Simulation summary

At the G₀W₀@r²SCAN (with r²SCAN's spin-orbit coupling added) level, Nb₂TeSe₃I₄ (Cm, No. 8) shows a calculated least direct gap by G0W0 with spin-orbit coupling of 1.91 eV and a calculated excess of the least direct gap over the band gap by G0W0 with spin-orbit coupling of 0.15 eV. At the r²SCAN+rVV10 level, C13H11NS2 (P-1) shows a mean Bader charge (N) of -1.30 e and a mean Bader charge (S) of 0.12 e. According to r²SCAN with HSE06 band edges, interstitial In in In₂CaF₈ (C2/m, No. 12) (in the growth that favours it most) (remark: further charges may be stable) has a formation energy with Fermi level in mid gap of -2.98 eV. According to HSE06, Al₂BaSe₄ (Cccm, No. 66) has an electronic permittivity of 4.74, a refractive index of 2.18, a birefringence of 0.123, a reflectance below the gap of 0.137 and an electronic polarisability of 26.5 Å³ per formula unit. According to r2SCAN, Os₂CeB₂ (Fddd, No. 70) has a field gradient Vzz (B) of -1.22 ×10²¹ V/m², a field gradient's asymmetry (B) of 0.79, a quadrupole coupling size (B) of 1.20 MHz and a highest NQR line (B) of 0.660 MHz. According to r²SCAN+rVV10, AgLaBaSe₂S (Cmcm, No. 63) has an energy above hull of 0.0 meV/atom, a cohesive energy of 4.93 eV/atom and a density of 5.80 g/cm³. According to LAK, TiBe₂ (P6/mmm, No. 191) has a formation energy of -0.17 eV per atom. At the r²SCAN+rVV10 level, ZrSc₂N(105) (Immm, No. 71) shows a surface energy of 1.65 J/m². According to r²SCAN+rVV10, Cd(SeH)Br (C2/m) has a nearest neighbours (H–Se) of 1.47 Å and a nearest neighbours (Cd–Br) of 2.61 Å. At the r2SCAN level, O in place of P at the interface of TiN(001) on InP(001) (1.43×10¹⁴ per cm²) (remark: a nearly equal site gives another shift; the Fermi level reaches a band edge; a lone dopant may differ; an idealized interface; this method failed its lab check on Si and Ge) shows an electron barrier of -0.02 eV and a hole barrier of 1.05 eV. According to r2SCAN, SnMo₃Nb₃Ge (R3, No. 146) has a lattice constant a of 7.228 Å, a lattice constant c of 8.871 Å, a density of 9.407 g/cm³ and a mean distance to the nearest neighbour of 2.598 Å. According to AM05, AlScYN₃ (P3m1, No. 156) (remark: doubtful: the gap is so narrow that the bands may be inverted) has a hole mass (harmonic mean over directions) of 0.410 m_e. At the r²SCAN+rVV10 level, ZnSnAs₂(100) with a HoTe(100) overlayer (remark: this method failed a lab check: work of separation) shows a work of separation of 0.97 J/m². According to r²SCAN+rVV10, Ba₄Ta₂O₉(0001) with a Mo₃Ga(111) overlayer has a shortest distance across of 2.08 Å. At the r²SCAN+U level, Ba2Ni(OH)6 (P21/c) shows a bulk modulus of 44 GPa. At the HSE06 + spin-orbit coupling level, hole transport in ScYGe₂O₇ (C2, No. 5) shows a Seebeck coefficient at 300 K (doping 1e+18 per cm³) of 645 μV/K, a Seebeck coefficient at 300 K (doping 1e+19 per cm³) of 447 μV/K, a Seebeck coefficient at 300 K (doping 1e+20 per cm³) of 254 μV/K and a Seebeck coefficient at 300 K (doping 1e+21 per cm³) of 102 μV/K.